r2SCAN with HSE06 band edges gives a lithium interstitial in YF3 (No. 176) (in the growth that favours it most) (remark: further charges may be stable) a formation energy with Fermi level at valence band top (charge +1) of -7.52 eV and a formation energy with Fermi level at valence band top (charge 0) of 1.27 eV.
r2SCAN+rVV10 predicts that C12H18MoN6O3 (No. 148) has an electron density of states mass of 7.9 m_e, an effective density of conduction states at 300 K of 5.6e+20 per cm³, a distance to the next conduction band of 0.00 eV, a hole mass of 20 m_e, a hole density of states mass of 15 m_e and an effective density of valence states at 300 K of 1.5e+21 per cm³.
r2SCAN predicts that NdPd2Si2 (I4/mmm) has an interband ε2 (3 eV) of 7.6 and an interband ε2 (5 eV) of 7.5.
r2SCAN+rVV10 gives Ba2GaSb2 (No. 12) a band centre from the Fermi level (filled shells, Sb 5s) of -8.98 eV, an electrons per atom (filled shells, Sb 5p) of 4.2 and a band centre from the Fermi level (filled shells, Sb 5p) of -2.05 eV.
r2SCAN gives Y2Mg3Cu (No. 194) a states at the Fermi level per eV per atom of its element (Y 4d) of 1.75 and a states at the Fermi level per eV per atom of its element (Cu 3d) of 0.10.
r2SCAN+rVV10 predicts that ScAlO3(100) covered by SiO2(001) (P41212), coincidence cell 2 has a shortest distance across of 1.62 Å.
HSE06 predicts that C9H14Br2N4 (P21/m) has a calculated band gap of 4.32 eV.
r2SCAN gives Sc2MgBi (No. 123) a field gradient Vzz (Sc) of -1.80 ×10²¹ V/m², a field gradient's asymmetry (Sc) of 0.00, a quadrupole coupling size (Sc) of 9.55 MHz, a highest NQR line (Sc) of 2.05 MHz, a field gradient Vzz (Mg) of 1.66 ×10²¹ V/m² and a field gradient's asymmetry (Mg) of 0.00.